PBE0 run on I₂MgO₆ (P2₁) finished: volume of the unit cell = 276.5 Å³, number of formula units Z = 2
DFT (LDA) run on FeP (F-43m) finished: cell volume V (Z = 4) = 115.4 Å³, volume per atom = 14.42 Å³
DFT-HSE06 run on cubic CsO4Cl (F-43m) finished: cell volume = 510.9 Å³, number of formula units Z = 4
DFT-r2SCAN run on chromium rhenium boride (Cr₅ReB₃) (Ima2) finished: volume of the unit cell (Z = 4) = 348.1 Å³
MACE-MPA-0 (machine-learned potential) run on strontium lanthanum silver selenide (SrLaAgSe₃) (Cmcm) finished: cell volume V (24 atoms) = 675.8 Å³
rVV10 run on GeS₂Se₂Ti (P3̄m1) finished: cell volume V (Z = 1) = 130.3 Å³
PET-OMat-S (machine-learned potential) run on Ir-Co compound IrCo₆ (Cmcm) finished: cell volume (28 atoms) = 343.8 Å³, volume per atom = 12.28 Å³
rMS-RPBEl run on Br₄Cs₂F₂Se (I4/mmm) finished: cell volume V (Z = 2) = 727.5 Å³
DFT-r2SCAN run on cesium beryllium protactinium oxide (Cs₃Be₂PaO₆) (P3̄m1) finished: unit-cell volume (12 atoms) = 223.3 Å³
PET-MAD-S 1.6 (machine-learned potential) run on Ge₃Sn (Fm3̄m) finished: unit cell volume = 331.3 Å³, number of formula units Z = 4
DFT-r2SCAN run on Cd₇Se₃Te₄ (R3m) finished: unit-cell volume (hexagonal axes, 42 atoms) = 1362 Å³, volume per atom = 32.42 Å³
DFT-PBEsol run on C₂GeMo₄Zn (P6̄m2) finished: cell volume (Z = 1) = 103.9 Å³
MACE-MPA-0 (machine-learned potential) run on As₂Sc₃Se (Immm) finished: unit cell volume = 246.7 Å³, number of atoms in the cell = 12
optB86b-vdW run on rock-salt LaSb finished: volume of the conventional unit cell (8 atoms) = 274.3 Å³
DFT-PBE run on MnCoAl2 (P4/mmm) finished: volume of the unit cell = 48.60 Å³, number of formula units Z = 1
DFT-r2SCAN run on RuRh3 (Pm-3m) finished: conventional cell volume = 54.60 Å³, number of formula units Z = 1, volume per atom = 13.65 Å³
revTPSS run on Ta-Au compound TaAu₂ (I4/mmm) finished: volume of the conventional unit cell (Z = 2) = 101.9 Å³
r2SCAN+rVV10 run on La-Ag-Cu compound La₂AgCu (Amm2) finished: unit cell volume (Z = 2) = 211.3 Å³, volume per atom = 26.41 Å³
DFT-r2SCAN run on TaNb2N3 (P4/mmm) finished: unit-cell volume (Z = 1) = 76.29 Å³
DFT (LDA) run on Fe-Ni compound FeNi₇ (Fm3̄m) finished: unit cell volume (Z = 4) = 324.7 Å³
DFT-r2SCAN run on Au-Ni-Sn compound AuNiSn (P6̄2m) finished: unit cell volume (Z = 3) = 151.7 Å³
DFT-r2SCAN run on cadmium aluminum selenide (CdAl₂Se₄) (C2) finished: unit-cell volume (14 atoms) = 364.6 Å³, volume per atom = 26.05 Å³
PET-OMAD-S (machine-learned potential) run on CuGaSSe (P3m1) finished: volume of the unit cell (4 atoms) = 80.98 Å³, volume per atom = 20.24 Å³
DFT-PBEsol run on Br₃ClPdTl₂ (Amm2) finished: conventional cell volume = 448.2 Å³, number of formula units Z = 2